With r2SCAN, we obtain for orthorhombic Mo$_2$AsP in Imm2, no. 44 a bare plasma frequency ω$_{pl}$ of 4.17 eV, a √⟨v_F²⟩ of 3.97 ×10⁵ m/s, a resistivity–mean free path product (ρλ) of 12.1 ×10⁻¹⁶ Ω m², a smallest intraband plasma frequency of 3.84 eV, a ħω_p (max) of 4.48 eV and a best-axis ρλ of 11.1 ×10⁻¹⁶ Ω m². With r2SCAN, we obtain for orthorhombic BaCaTa$_2$O$_7$ in Immm, no. 71 (remark: without LO-TO splitting) a highest Γ-point phonon frequency of 862 1/cm. Calculations on cubic Ni$_6$Cu$_2$C in Fm-3m, no. 225 (constrained to the Ni$_6$Zn$_2$C lattice) with revTPSS yield a DOS within ~0.2 eV of E$_F$ of 1.045 states/eV per atom. With r2SCAN, we obtain for cubic NbMnFeGa in F-43m, no. 216 a magnetic moment at the Nb site of -0.70 Bohr magnetons, a magnetic moment at the Mn site of 3.42 Bohr magnetons, a magnetic moment at the Fe site of 2.67 Bohr magnetons and a magnetic moment at the Ga site of -0.04 Bohr magnetons. Calculations on Sr4ZnTi3O12 in Im-3m with r2SCAN yield a stiffness coefficient c$_{11}$ of 280 GPa, a stiffness coefficient c$_{12}$ of 95.6 GPa and a stiffness coefficient c$_{44}$ of 87.5 GPa. With r2SCAN shifted to the HSE06 gap, we obtain for Na3U2TaN6 in C2/m a long-wavelength refractive index of 2.51, an electronic part of the relative permittivity (ε$_{el}$) of 6.28, a refractive index n (λ = 589 nm) of 2.66, an optical anisotropy Δn in the long-wavelength limit of 0.542, a birefringence at a wavelength of 589 nm of 0.645 and a threshold energy for direct absorption of 1 per micrometer of 2.67 eV. Calculations on a (001) slab of tetragonal PdPtAgZn in P4mm, no. 99 (Ag termination above Pd and, on the other side, Pt termination above Zn) with r2SCAN yield an averaged surface energy E$_{surf}$ of 1.41 J m-2 and a mean surface stress (f$_{xx}$ + f$_{yy}$)/2 (tension positive) of 1.7 N/m. Calculations on hole transport in monoclinic Ag$_2$CdSiSe$_2$S$_2$ in C2, no. 5 with HSE06 with spin–orbit coupling yield a maximum PF/τ at 300 K of 9.5 ×10¹⁰ W/(m K² s), a maximum PF/τ at 600 K of 25 ×10¹⁰ W/(m K² s) and a maximum PF/τ at 900 K of 39 ×10¹⁰ W/(m K² s). Calculations on triclinic C$_{12}$H$_{10}$Cl$_2$N$_2$Zn in P-1, no. 2 with r2SCAN+rVV10 shifted to the HSE06 gap yield a long-wavelength refractive index of 1.92, an electronic part of the relative permittivity (ε$_{el}$) of 3.67, a refractive index n (λ = 589 nm) of 2.04, an optical anisotropy Δn in the long-wavelength limit of 0.198, a birefringence at a wavelength of 589 nm of 0.291 and a V$_d$ of 8.1. With r2SCAN, we obtain for La2Si in P-62m a mass per unit volume of 5.75 g/cm3. Calculations on tetragonal ScNi$_2$Ge$_2$Si in I4/mmm, no. 139 with r2SCAN yield a 3d-projected local density of states at the Fermi level per eV per scandium atom of 0.72, a 3d-projected local density of states at the Fermi level per eV per nickel atom of 0.48, a 4s-projected local density of states at the Fermi level per eV per germanium atom of 0.039, a 4p-projected local density of states at the Fermi level per eV per germanium atom of 0.19 and a 3p-projected local density of states at the Fermi level per eV per silicon atom of 0.41. With r2SCAN+rVV10, we obtain for triclinic C$_{19}$H$_8$AuCl$_{10}$Tl in P-1, no. 2 a calculated E$_g$ of 2.73 eV. Calculations on a (11-1) slab of monoclinic Cu$_2$Ga$_2$TeS$_3$ in C2, no. 5 (Cu termination above 2 S, from the bulk band edges) with HSE06 yield a surface EA of 3.98 eV. Calculations on orthorhombic Cs$_2$GaSb$_2$ in Pnma, no. 62 with r2SCAN+rVV10 yield a single-axis rms displacement u$_{rms}$ (Cs, 298 K) of 0.182 Å, a single-axis rms displacement u$_{rms}$ (Ga, 298 K) of 0.138 Å and a single-axis rms displacement u$_{rms}$ (Sb, 298 K) of 0.148 Å. Calculations on orthorhombic BaSr$_3$Ca$_2$ in Cmcm, no. 63 with r2SCAN yield a ΔH$_f$ of 0.07 eV per atom. Calculations on rhombohedral LaMg$_3$As$_3$ in R-3, no. 148 with r2SCAN+rVV10 yield a mean Bader effective charge Q$_B$ of La of 1.70 e, a mean Bader effective charge Q$_B$ of Mg of 1.59 e and a mean Bader effective charge Q$_B$ of As of -2.16 e.